DFT results

At the r2SCAN meta-GGA level, Ni3P-type Ta₃Ge shows a DOS within ~0.4 eV of EF of 0.598 states/eV per atom. At the vdW-DF3-opt1 level, SrZnIn₃ (Fmm2) shows a DOS within ~0.4 eV of EF of 0.313 states/eV per atom. According to GGA-PBEsol, a neutral interstitial oxygen atom in LaCu₂Zn₁₀ (P1̄) (supercell of 26 atoms) has a DOS within ~0.4 eV of EF of 0.326 states/eV per atom. At the r²SCAN+SOC level, a neutral tungsten-site vacancy (next to 2 S and 4 Se) in TaW₃SSe₇ (Cm) (supercell of 24 atoms) (remark: doubtful: the average over energy may be far from the value at the Fermi level itself, and can even change the other way) shows a DOS within ~0.4 eV of EF of 0.360 states/eV per atom. According to HSE12s, CoTi2Si2 (P4/mbm) has a DOS within ~0.4 eV of EF of 0.319 states/eV per atom. According to HSE06 hybrid DFT, Ba₅ZnCd₅ (Amm2) has a DOS within ~0.4 eV of EF of 0.792 states/eV per atom. At the GGA-PBEsol level, a germanium dopant on an arsenic site (5-fold site) in ordered BaAg₂Sb₀.₅As₁.₅ (C222) (1 of 9 replaced) shows a DOS within ~0.4 eV of EF of 0.336 states/eV per atom. According to r2SCAN meta-GGA, ordered Hf₀.₂₅Zr₀.₇₅P (P3̄m1) ([112̄0]–[11̄00] shear strain: +2.25%) has a DOS within ~0.4 eV of EF of 0.295 states/eV per atom, a strain energy of 1.946 meV per atom and a shear stress of 1.495 GPa. At the r2SCAN meta-GGA level, copper indium diselenide (CuInSe₂) (Cmmm) (P2/m configuration, 67% heteroatomic pairs) shows a DOS within ~0.4 eV of EF of 0.368 states/eV per atom. At the HSE06 hybrid DFT level, Ti4Rh5Cu (P4/mmm) shows a DOS within ~0.4 eV of EF of 0.576 states/eV per atom. According to GGA-PBEsol, Ni substituting for Co (site 4 of 4) in IrCo2 (P-3m1) (4.17% Ni) (remark: not the ground state) has a DOS within ~0.4 eV of EF of 1.151 states/eV per atom, a spin polarisation near the Fermi level of -16.74 %, a total spin magnetic moment of the cell of 39.56 Bohr magnetons and a largest on-site spin moment of 1.722 Bohr magnetons. At the WC level, NiLu₂S₄ (Fd3̄m) (remark: not the ground state) shows a DOS within ~0.4 eV of EF of 0.601 states/eV per atom, a spin polarisation near the Fermi level of -63.88 % and a largest on-site spin moment of 1.109 Bohr magnetons. According to HSE06 hybrid DFT, NbIr₂Rh (P4/mmm) has a DOS within ~0.4 eV of EF of 0.293 states/eV per atom, a Voigt–Reuss–Hill shear modulus of 215.2 GPa, a Young's modulus E in the Hill approximation of 531.4 GPa, an elastic stiffness c11 of 558.4 GPa, an elastic stiffness c12 of 210.9 GPa and an elastic stiffness c13 of 229.0 GPa. According to DFT-LDA, Ag₄Al₅ (C2/m) has a DOS within ~0.4 eV of EF of 0.324 states/eV per atom. According to HSE06 hybrid DFT, a neutral scandium-site vacancy in ScTiCu₄Al₂ (P4/mmm) (supercell of 32 atoms) has a DOS within ~0.4 eV of EF of 0.308 states/eV per atom. At the r²SCAN+rVV10+SOC level, a phosphorus dopant on a tellurium site (8-fold site) in Y₇Co₂Te₂ (Imm2) (1 of 6 replaced) shows a DOS within ~0.4 eV of EF of 0.863 states/eV per atom.